Computed values

Compound & Symmetry & Method & Result \\
\hline
KTlTeSe4 & Cm, No. 8 & r2SCAN+rVV10 & me* (DOS) 0.64 m_0; effective conduction band density of states (300 K) 1.3e+19 cm^-3; energy separation to the next conduction band 0.92 eV; mh* 0.73 m_0; valence band DOS mass 2.2 m_0; effective valence band density of states (300 K) 8.4e+19 cm^-3 \\
Na4Sm3TmS8 & R-3m & DFT-r2SCAN & me* (DOS) 0.71 m_0; effective conduction band density of states (300 K) 1.5e+19 cm^-3; energy separation to the next conduction band 0.04 eV; mh* 1.2 m_0; valence band DOS mass 2.6 m_0; effective valence band density of states (300 K) 1.1e+20 cm^-3 \\
BaVSi2O7 & I4/m, No. 87 & r2SCAN+U & me* (DOS) 27 m_0; effective conduction band density of states (300 K) 3.4e+21 cm^-3; E(next same-spin CB) − E(lowest CB) 0.00 eV; mh* 13 m_0; valence band DOS mass 9.9 m_0; effective valence band density of states (300 K) 7.8e+20 cm^-3 \\
Rb3LiPa3S8 & R-3m, No. 166 & r2SCAN+rVV10 & me* (DOS) 15 m_0; effective conduction band density of states (300 K) 1.5e+21 cm^-3; E(next same-spin CB) − E(lowest CB) 0.00 eV; energy offset to the CBM of the other spin channel 0.22 eV; mh* 11 m_0; valence band DOS mass 8.8 m_0 \\
MgMnSe2 & R-3m, No. 166 & DFT-r2SCAN & me* (DOS) 0.53 m_0; effective conduction band density of states (300 K) 9.7e+18 cm^-3; E(next same-spin CB) − E(lowest CB) 0.00 eV; mh* 0.90 m_0; valence band DOS mass 3.4 m_0; effective valence band density of states (300 K) 1.6e+20 cm^-3 \\
Na2Pb(OH)6 & R-3, No. 148 & r2SCAN+rVV10 & me* (DOS) 0.54 m_0; effective conduction band density of states (300 K) 1e+19 cm^-3; energy separation to the next conduction band 4.50 eV; mh* 6.0 m_0; valence band DOS mass 18 m_0; effective valence band density of states (300 K) 1.8e+21 cm^-3 \\
Rb2PtS2 & Immm & r2SCAN+rVV10 & me* (DOS) 3.2 m_0; effective conduction band density of states (300 K) 1.5e+20 cm^-3; energy separation to the next conduction band 1.92 eV; mh* 1.4 m_0; valence band DOS mass 2.2 m_0; effective valence band density of states (300 K) 8.3e+19 cm^-3 \\
BiF5 & I4/m, No. 87 & r2SCAN+rVV10 & me* (DOS) 0.93 m_0; effective conduction band density of states (300 K) 2.2e+19 cm^-3; mh* 11 m_0; valence band DOS mass 20 m_0; effective valence band density of states (300 K) 2.2e+21 cm^-3; energy offset between the first and second valence bands 0.08 eV \\
C6H8Na2O11S2 & P-1, No. 2 & r2SCAN+rVV10 & me* (DOS) 6.5 m_0; effective conduction band density of states (300 K) 4.2e+20 cm^-3; energy separation to the next conduction band 0.17 eV; mh* 6.5 m_0; valence band DOS mass 7.7 m_0; effective valence band density of states (300 K) 5.4e+20 cm^-3 \\
Ac2UAs2N2 & C2/m, No. 12 & DFT-r2SCAN & me* (DOS) 1.6 m_0; effective conduction band density of states (300 K) 5e+19 cm^-3; energy separation to the next conduction band 0.27 eV; mh* 1.8 m_0; valence band DOS mass 4.9 m_0; effective valence band density of states (300 K) 2.7e+20 cm^-3 \\
Li4GaRuO6 & C2, No. 5 & DFT-r2SCAN & me* (DOS) 10 m_0; effective conduction band density of states (300 K) 8e+20 cm^-3; E(next same-spin CB) − E(lowest CB) 0.07 eV; mh* 5.0 m_0; valence band DOS mass 5.0 m_0; effective valence band density of states (300 K) 2.8e+20 cm^-3 \\
Tl3PmHo2Se6 & C2/m, No. 12 & r2SCAN+rVV10 & me* (DOS) 3.4 m_0; effective conduction band density of states (300 K) 1.6e+20 cm^-3; energy separation to the next conduction band 0.05 eV; mh* 0.28 m_0; valence band DOS mass 0.30 m_0; effective valence band density of states (300 K) 4.2e+18 cm^-3 \\
BaSnSiS4 & P21/m, No. 11 & r2SCAN+rVV10 & me* (DOS) 0.76 m_0; effective conduction band density of states (300 K) 1.7e+19 cm^-3; energy separation to the next conduction band 0.26 eV; mh* 1.1 m_0; valence band DOS mass 2.0 m_0; effective valence band density of states (300 K) 6.9e+19 cm^-3 \\
TmCoO3 & Pnma, No. 62 & r2SCAN+U & me* (DOS) 3.4 m_0; effective conduction band density of states (300 K) 1.6e+20 cm^-3; energy separation to the next conduction band 0.00 eV; mh* 5.9 m_0; valence band DOS mass 15 m_0; effective valence band density of states (300 K) 1.4e+21 cm^-3 \\
Ag2Sc2US6 & C2/m & DFT-r2SCAN & me* (DOS) 13 m_0; effective conduction band density of states (300 K) 1.2e+21 cm^-3; E(next same-spin CB) − E(lowest CB) 0.13 eV; mh* 37 m_0; valence band DOS mass 14 m_0; effective valence band density of states (300 K) 1.4e+21 cm^-3 \\
AgMoSbO6 & P-31c, No. 163 & DFT-r2SCAN & me* (DOS) 1.1 m_0; effective conduction band density of states (300 K) 3e+19 cm^-3; energy separation to the next conduction band 0.00 eV; mh* 1.7 m_0; valence band DOS mass 3.4 m_0; effective valence band density of states (300 K) 1.6e+20 cm^-3 \\
Rb4Ce3BiS8 & R-3m & r2SCAN+rVV10 & me* (DOS) 3.5 m_0; effective conduction band density of states (300 K) 1.6e+20 cm^-3; E(next same-spin CB) − E(lowest CB) 0.00 eV; energy offset to the CBM of the other spin channel 0.07 eV; valence band DOS mass 19 m_0; effective valence band density of states (300 K) 2.1e+21 cm^-3 \\
SrSeO4 & I41/a & DFT-r2SCAN & me* (DOS) 0.53 m_0; effective conduction band density of states (300 K) 9.7e+18 cm^-3; energy separation to the next conduction band 1.48 eV; mh* 8.8 m_0; valence band DOS mass 17 m_0; effective valence band density of states (300 K) 1.8e+21 cm^-3 \\
In10SnS14 & Pm, No. 6 & DFT-r2SCAN & me* (DOS) 0.72 m_0; effective conduction band density of states (300 K) 1.5e+19 cm^-3; energy separation to the next conduction band 0.04 eV; mh* 2.3 m_0; valence band DOS mass 2.6 m_0; effective valence band density of states (300 K) 1.1e+20 cm^-3 \\
CaFe4(PO4)4 & P1, No. 1 & r2SCAN+U & me* (DOS) 15 m_0; effective conduction band density of states (300 K) 1.4e+21 cm^-3; E(next same-spin CB) − E(lowest CB) 0.03 eV; energy offset to the CBM of the other spin channel 0.05 eV; valence band DOS mass 17 m_0; effective valence band density of states (300 K) 1.7e+21 cm^-3 \\
Na4Pm3TbS8 & R-3m, No. 166 & DFT-r2SCAN & me* (DOS) 0.83 m_0; effective conduction band density of states (300 K) 1.9e+19 cm^-3; energy separation to the next conduction band 0.03 eV; mh* 1.4 m_0; valence band DOS mass 3.8 m_0; effective valence band density of states (300 K) 1.9e+20 cm^-3 \\
TlGa2I3 & I4/mmm, No. 139 & r2SCAN+rVV10 & me* (DOS) 0.87 m_0; effective conduction band density of states (300 K) 2e+19 cm^-3; energy separation to the next conduction band 0.26 eV; mh* 0.31 m_0; valence band DOS mass 0.80 m_0; effective valence band density of states (300 K) 1.8e+19 cm^-3 \\
C24H16CoN10Se2 & P-1, No. 2 & r2SCAN+rVV10 & me* (DOS) 5.4 m_0; effective conduction band density of states (300 K) 3.2e+20 cm^-3; E(next same-spin CB) − E(lowest CB) 0.39 eV; energy offset to the CBM of the other spin channel 0.45 eV; mh* 4.9 m_0; valence band DOS mass 2.9 m_0 \\
RbCrSe2 & R3m, No. 160 & DFT-r2SCAN & me* (DOS) 1.1 m_0; effective conduction band density of states (300 K) 2.8e+19 cm^-3; E(next same-spin CB) − E(lowest CB) 0.77 eV; energy offset to the CBM of the other spin channel 0.81 eV; mh* 2.7 m_0; valence band DOS mass 4.5 m_0 \\